DFT results

alpha-calcium difluoride, nearest-neighbor Na_Ca–V_Ca pair / HSE06 hybrid DFT (remark: Na_Ca–v_Ca(-3) may not be converged; shallow levels aren't counted) / lowest stable charge state: -3 e
trigonal Ta2C(01-11) on top of cubic GaP(110) / r2SCAN+rVV10 with HSE06 band edges (remark: this method failed a lab check: a barrier's change between two metals on one substrate) / barrier height ΦBn: 0.706 eV / barrier height ΦBp: 1.51 eV
BaZnCr2O8 (space group R-3) / r2SCAN meta-GGA / mean Bader charge on barium atoms: 1.69 e / mean Bader charge on zinc atoms: 1.49 e / mean Bader charge on chromium atoms: 2.17 e / mean Bader charge on oxygen atoms: -0.94 e
AlN/Ga0.625Al0.375N heterojunction on a (0001) GaN substrate / HSE06+SOC (remark: this method failed a lab check: barrier for holes) / valence band discontinuity ΔEv (positive if higher in the first layer): -0.255 eV
AuIn2 (space group P21/m), (100) surface, ending in In over In and Au / r2SCAN meta-GGA / E_surf: 0.50 J/m2
La3NiCu3 (space group Imm2) / r2SCAN meta-GGA / shortest Ni–Cu distance: 2.42 Å / shortest Cu–Cu distance: 2.57 Å / shortest La–Ni distance: 2.79 Å / shortest La–Cu distance: 2.97 Å
La4OSb2 (space group I4/mmm) / r2SCAN+rVV10 / Sb 5p PDOS per atom integrated over occupied states: 3.7 / occupied Sb 5p band center relative to the Fermi level: -2.64 eV / O 2p PDOS per atom integrated over occupied states: 4.6 / occupied O 2p band center relative to the Fermi level: -5.41 eV
Ni2Sn2VY (space group R3m) / AMSET without the carriers' screening of phonons (r2SCAN's bands fitted to HSE06's, with spin-orbit coupling) / AMSET-calculated hole mobility μh at 600 K: 23 cm² V⁻¹ s⁻¹ / AMSET power factor S²σ at optimal hole doping at 600 K: 66.4 μW/(cm K²) / AMSET thermopower at 600 K for 10¹⁹ cm⁻³ hole doping: 466 μV K⁻¹ / maximum p-type thermoelectric figure of merit at 600 K (assumed κL): 1.38 / hole mobility μh at 600 K along the second-highest-mobility axis (AMSET): 32 cm² V⁻¹ s⁻¹ / 1/τ_POP (holes, pure crystal, 600 K): 36.5 per ps
Cl4H2Sn2 (space group P2_1/c), pressure: 1 GPa / DFT-LDA / average volume per atom: 20.9 A^3/atom
Ca2O10Si2SnTi (space group P-1), Al_Ti center / r2SCAN with HSE06 band edges / transition level ε(0/1-) measured from the VBM: 1.94 eV / transition level ε(0/1-) measured down from the CBM: 3.10 eV
Pd8AuGe2 (space group Immm) / r2SCAN meta-GGA / shortest Pd–Ge distance: 2.55 Å / shortest Pd–Pd distance: 2.71 Å / shortest Pd–Au distance: 2.72 Å
Au2La5Pd (space group Pbam) / r2SCAN meta-GGA / real part of the relative permittivity at 633 nm: -10 / imaginary permittivity ε″ at 633 nm: 16
FeGaInO4 (space group Imma) / r2SCAN+U / energy above the convex hull: 25 meV per atom / ρ: 6.25 g/cm^3
amorphous Nd0.9Sc0.1O1.5–GaN interface / r2SCAN with hybrid band edges (remark: a learned potential made the glass; 4f levels left out) / valence band offset (VBO, hole barrier): 0.331 eV
TaSn2S3Te2Se (space group Cm) / HSE06 hybrid DFT (remark: doubtful) / N(E) within ~0.2 eV of EF: 0.202 states/eV per atom
FeLa3O6 (space group Cmc2_1) / harmonic phonons in HSE06 (as a correction to r2SCAN's, with PBEsol+U's Born charges) / HSE06 rms displacement of O along one axis at 298 K: 0.089 Å / phonon band centre ωav of O at the HSE06 level: 366 cm^-1
Bi2O10STe2 (space group C2/c) / HSE06 hybrid DFT / calculated direct band gap: 5.03 eV / bandgap calculated with spin–orbit coupling (SOC): 4.53 eV / calculated lowest direct energy gap with spin–orbit effects: 4.59 eV
cubic Li2Se(111) covered by hexagonal Si3N4(0001), coincidence cell 2 / r2SCAN+rVV10 with HSE06 band edges / valence band discontinuity ΔEv (positive if higher in the film): 0.0769 eV / conduction band discontinuity ΔEc (positive if higher in the film): 2.19 eV
BaFeSi3 (space group I4mm) / TPSS / N(E) within ~0.4 eV of EF: 0.830 states/eV per atom
K2UMoO6 (space group I4/mmm) / r2SCAN+U / magnitude of the Mo spin magnetic moment with spin-orbit coupling: 1.03 μB
1T-hafnium(IV) selenide (space group P-3m1), +3% [0001] uniaxial strain / DFT-LDA / average volume per atom: 23.8 A^3/atom
CdTe2Zn (space group P3m1), V_Zn center / HSE06 hybrid DFT (remark: further charges may be stable) / transition level ε(2+/0) measured from the VBM: 0.02 eV / transition level ε(2+/0) measured down from the CBM: 1.67 eV
As3Sb (space group Pmmn) / r2SCAN meta-GGA / shortest As–As distance: 2.48 Å / shortest Sb–As distance: 2.67 Å
AsFrSr (space group P4/nmm) / r2SCAN+rVV10 shifted to the HSE06 gap / long-wavelength index of refraction: 2.49 / optical permittivity ε_opt: 6.20 / index of refraction at 589 nm: 3.09 / Δn(λ → ∞): 0.058 / 589 nm birefringence: 0.135 / photon energy hν at the 1 per micron onset of direct absorption: 1.99 eV
KFeS2 (space group C2/c) / r2SCAN meta-GGA / E_form: -1.01 eV atom⁻¹
Mg3O2S2Zn (space group Pmm2) / HISS / electron band mass: 0.33 m0
alpha-Al4C4Si, +3% strain along the [1-100] axis, no transverse cell relaxation / r2SCAN meta-GGA / total energy per atom referenced to zero strain: 11.33 meV per atom / tension-positive uniaxial stress: 10.47 GPa
FeTe2 (space group Pa-3), (110) surface, ending in half a plane of Te over FeTe and Te / r2SCAN meta-GGA / displacement of surface tellurium atoms away from the middle of the slab: -0.08 Å
cubic YN(100) covered by rhombohedral Ga2O3(10-11) / r2SCAN+rVV10 with HSE06 band edges / valence band discontinuity ΔEv (positive if higher in the film): -2.38 eV / conduction band discontinuity ΔEc (positive if higher in the film): 1.19 eV
cubic SiGe(110)/tetragonal CdZnTe2(100) [zincblende (110)] interface / r2SCAN+rVV10 / work of separation W_sep: 1.10 J/m2 / minimum distance across the interface d_min: 2.33 Å / interface dipole Δ: 0.606 eV
FeO4RbSi (space group P31c) / r2SCAN+U / magnetic moment: 0.00 μ_B/atom
CdCu2S3SeTi (space group P1) / GGA-PBEsol / orientationally averaged effective hole mass (harmonic average): 0.879 m0